Calculated properties

1. TiNbAu (P4/nmm, tetragonal): HISS+SOC cell volume 102.3 Å³, number of formula units Z 2, volume per atom 17.05 Å³
2. AcFe9Si4 (P63/mmc, hexagonal): DFT-r2SCAN unit cell volume 382.8 Å³, number of formula units Z 2, volume per atom 13.67 Å³
3. PtAu (P4/nmm, tetragonal): DFT-PBEsol unit cell volume (Z = 2) 63.92 Å³
4. La21Ga20 (Cmmm, orthorhombic): r2SCAN+rVV10 volume of the conventional unit cell (82 atoms) 2338 Å³
5. FeCo3Pt4Ni6 (Pm, monoclinic): SevenNet-l3i5 (machine-learned potential) cell volume V (Z = 1) 176.9 Å³
6. Sc2O2IBr (C2/m): HSE06+D3(BJ) unit-cell volume 489.5 Å³, number of formula units Z 4
7. PtPd3Ag2 (P21/m, monoclinic): PET-OMat-S (machine-learned potential) unit cell volume 192.8 Å³, number of formula units Z 2
8. farringtonite Mg3(PO4)2: DFT-r2SCAN unit cell volume (Z = 2) 315.1 Å³
9. CdSiP2 (I-42d): revPBE+D3 unit cell volume 328.2 Å³, number of formula units Z 4
10. Pd6Pt3Cu (P21/m, monoclinic): DFT-r2SCAN unit cell volume (Z = 2) 294.0 Å³, volume per atom 14.70 Å³
11. WMn3B4 (Pm, monoclinic): DFT-r2SCAN cell volume V (8 atoms) 72.48 Å³
12. Zr2Co3CuSn2 (P-4m2, tetragonal): DFT-r2SCAN volume of the conventional unit cell 125.0 Å³, number of formula units Z 1
13. Mo4IrPt2Ni (Amm2, orthorhombic): DFT-r2SCAN unit cell volume (Z = 2) 234.7 Å³
14. Mn5Si (C2/m, monoclinic): DFT-r2SCAN unit-cell volume (12 atoms) 150.4 Å³
15. Au3AgSn3 (Cm, monoclinic): PET-OMat-S (machine-learned potential) unit cell volume 319.7 Å³, number of formula units Z 2
16. SiGe11 (P3m1): GFN1-xTB (tight binding) cell volume 289.5 Å³, number of atoms in the cell 12, volume per atom 24.13 Å³